DFT results

| Formula | Space group | Case | lab value | Theory | Remark | Result |
|---|---|---|---|---|---|---|
| grossite CaAl4O7 (110)/cubic SrO (100) | - | - | - | r²SCAN+rVV10 with HSE06 band edges | - | valence band step from SrO to CaAl4O7 -1.03 eV; conduction band step from SrO to CaAl4O7 0.07 eV |
| tetragonal BaSn2 intermetallic | I41/amd, No. 141 | - | - | r²SCAN | - | Vzz at the Ba nucleus -1.27 ×10²¹ V/m²; asymmetry parameter of the electric field gradient at Ba 0.00; modulus of the barium nuclear quadrupole coupling e²Qq/h 7.26 MHz; highest pure quadrupole resonance frequency of barium 3.63 MHz; Vzz at the Sn nucleus -15.8 ×10²¹ V/m²; asymmetry parameter of the electric field gradient at Sn 0.72 |
| GeTe2 | P-3m1 | on the lattice of SiTe2 | GeTe2 (phase not stated): optical gap = 0.81 eV (film, annealed at 120 °C, partly crystallised, Tauc plot) | LDA | - | calculated VBM–CBM gap 0.00 eV |
| YV6Sn6 | P6/mmm | (0001) surface, ending in 2 Sn over Sn and, on the other side, ending in Sn over 3 V | - | r²SCAN | - | surface energy γ̄ (mean of top and bottom surfaces) 1.40 J/m²; azimuthally averaged mean surface stress (tensile > 0) 3.3 N/m |
| K2PbUSe4 | P2/m | - | - | r²SCAN+rVV10 | - | dNN(U–Se) 2.80 angstrom; dNN(Pb–Se) 3.05 angstrom; dNN(K–Se) 3.21 angstrom |
| monoclinic ZrCu7Al5 intermetallic | Cm, No. 8 | neutral Al vacancy (next to 4 Al, 6 Cu and 2 Zr), 26-atom supercell | - | r²SCAN+SOC | - | density of electronic states g(E) within roughly 0.4 eV on either side of the Fermi level 0.383 states/eV per atom |
| CrB-type NiB | - | (001) surface, film 10.4 angstroms in thickness | - | PBEsol | - | E_vac − EF 5.33 eV |
| cubic double perovskite Pb2MgWO6 | - | hole-type charge carriers | - | r²SCAN + spin-orbit coupling | - | thermopower at 300 K for a doping level of 1e+18 cm⁻³ 512 uV/K; thermopower at 300 K for a doping level of 1e+19 cm⁻³ 316 uV/K; thermopower at 300 K for a doping level of 1e+20 cm⁻³ 138 uV/K; thermopower at 300 K for a doping level of 1e+21 cm⁻³ 69 uV/K |
| tetragonal ordered Hf0.5Zr2.5Ru2 | P4/mmm, No. 123 | - | - | r²SCAN | - | optical reflectivity R at 450 nm 50 %; optical reflectivity R at 550 nm 53 %; optical reflectivity R at 633 nm 55 %; optical reflectivity R at 650 nm 54 % |
| monoclinic strontium yttrium nitride (Sr3Y3N5) | Cm, No. 8 | - | - | PBEsol | - | shear modulus 56 GPa; tensile modulus 137 GPa |
| monoclinic thallium bismuth indium telluride (Tl3Bi2InTe6) | C2/m, No. 12 | - | - | r²SCAN+rVV10 | - | occupied Te 5p band center relative to the valence band maximum -2.42 eV |
| tetragonal BaTiO3 (110) with a FeB-type ZrGe (110) overlayer | - | - | - | r²SCAN+rVV10 with HSE06 band edges | this method failed a lab check: a barrier's change between two metals on one substrate | Schottky barrier height for electrons 0.05 eV; Schottky barrier height for holes 3.23 eV |
| orthorhombic yttrium silver telluride (YAgTe2) | P212121, No. 19 | - | - | PBEsol | - | hole conductivity effective mass (directional harmonic mean) 0.396 m₀; G_Hill 21.42 GPa; Young's modulus (Voigt–Reuss–Hill average) 55.64 GPa; Poisson's ratio νH in the Hill approximation 0.299; longitudinal wave velocity of the polycrystalline aggregate 3.352 km/s |
| monoclinic scandium zinc silicide (Sc2ZnSi) | P21/m, No. 11 | - | - | r²SCAN | - | maximum ρλ over the transport axes 21.5 ×10⁻¹⁶ Ω m²; current spin polarisation P 19 % |
| ZrNiRhZn | F-43m | - | - | r²SCAN | - | avg. Bader vol. (Zr) 12.6 Å^3; avg. Bader vol. (Ni) 14.4 Å^3; avg. Bader vol. (Rh) 19.2 Å^3; avg. Bader vol. (Zn) 12.8 Å^3 |
| orthorhombic MnGeOS | Pbca, No. 61 | - | - | r²SCAN | - | E_hull 246 meV per atom; atomization energy per atom 4.22 eV atom⁻¹; volumetric mass density 4.29 g/cc |
| RbFe2F5 | Imma | - | - | PBE+U | - | magnetic moment 0.00 μ_B/atom |
| orthorhombic Pd3PtAg4 intermetallic | Immm, No. 71 | - | - | r²SCAN | - | maximum ρλ over the transport axes 15.0 ×10⁻¹⁶ Ω m² |
| tetragonal Sc3Mg2Pd3 intermetallic | P4mm, No. 99 | spin-orbit: if heavy | - | anisotropic Eliashberg theory in r²SCAN | - | anisotropic Migdal–Eliashberg critical temperature Tc (r²SCAN, SOC-corrected where applicable) 0.0 K |
| Ge3ReO8 | Pmn21 | - | - | HSE06 | - | calculated VBM–CBM gap 1.65 eV |
| tetragonal cesium titanium bromide (Cs3TiBr7) | P4/mbm, No. 127 | - | - | r²SCAN+rVV10 | - | E_hull 44 meV per atom; atomization energy per atom 3.38 eV atom⁻¹; volumetric mass density 4.13 g/cc |
| CsGaS2-mC16 | C2/c | holes | - | r²SCAN + spin-orbit coupling | - | maximum power factor divided by relaxation time at 300 K 9.8 ×10¹⁰ W/(m K² s); maximum power factor divided by relaxation time at 600 K 20 ×10¹⁰ W/(m K² s); maximum power factor divided by relaxation time at 900 K 27 ×10¹⁰ W/(m K² s) |
| DyTaO4 | P2/c | - | - | r²SCAN | - | maximum phonon wavenumber 833 cm^-1; maximum longitudinal phonon frequency at the Gamma point 833 cm^-1; mean vibrational frequency 362 cm^-1; Debye characteristic temperature from the first moment of the phonon spectrum 695 K; widest phononic band gap 0 cm^-1; zero-point vibrational energy (ZPVE) 67.4 meV per atom |
| hexagonal Zr2FeGa3 intermetallic | P63/mmc, No. 194 | - | - | r²SCAN | - | average partial charge on zirconium by Bader partitioning 1.18 e; average partial charge on iron by Bader partitioning -0.42 e; average partial charge on gallium by Bader partitioning -0.64 e |
| tetragonal U2O2Te | I4/mmm, No. 139 | (101) surface, terminated by U over O | - | r²SCAN | - | surface energy σ 0.83 J/m² |
| hexagonal cerium gold antimonide (Ce3Au2Sb3) | P63/mmc, No. 194 | - | - | HSE06 | - | calculated VBM–CBM gap 0.00 eV |
| monoclinic Li2Pd(OH)6·2H2O | P21/c, No. 14 | - | - | r²SCAN+rVV10 | - | E_hull 0.0 meV per atom; atomization energy per atom 3.75 eV atom⁻¹; volumetric mass density 2.75 g/cc |
| CsRb2At3 | P-3m1 | - | - | DSH | - | calculated Eg^dir 5.488 eV |
| rhombohedral TiCuAl2 intermetallic | R3m, No. 160 | - | - | HSE06 | - | calculated VBM–CBM gap 0.00 eV |
| tetragonal ordered Sr0.5Ca0.5F2 | I41/amd, No. 141 | - | - | r²SCAN shifted to the HSE06 gap | - | refractive index in the long-wavelength limit 1.46; electronic dielectric constant 2.14; n at 589 nm 1.47; double refraction at long wavelengths 0.001; 589 nm birefringence 0.001; νd 110 |
| amorphous Si4O5N2 | - | interstitial Ag | - | HSE06 | this method missed its lab check in oxides; a learned potential made the glass; HSE06 spreads holes too much in silica | standard deviation over sites of the vertical charge transition level above the VBM, charge +1 to 0 0.26 eV; standard deviation over sites of the vertical charge transition level above the VBM, charge 0 to +1 0.40 eV; standard deviation over sites of the vertical charge transition level above the VBM, charge 0 to -1 0.35 eV; standard deviation over sites of the vertical charge transition level above the VBM, charge -1 to 0 1.09 eV |
| rhombohedral K2Sn(NH2)6 | R-3, No. 148 | - | - | r²SCAN | - | dimensionless Fröhlich coupling strength for electrons 2.24; electron polaron binding energy 100 meV; electron polaron effective mass 0.70 m₀; Fröhlich coupling constant α for holes 8.15; average ħω_LO 43 meV |